Calculated properties

[PBEsol] trigonal SnLiNaF6 [P312, #149]: unit cell volume = 110.4 Å³, number of atoms in the cell = 9
[HSE06] orthorhombic Al3GaN3P [Amm2, #38]: conventional cell volume = 203.7 Å³, number of atoms in the cell = 16
[r2SCAN] TiCoB [Pnma]: volume of the conventional unit cell = 122.6 Å³, number of atoms in the cell = 12
[r2SCAN] monoclinic MoBeO3 [P21, #4]: cell volume (Z = 16) = 751.2 Å³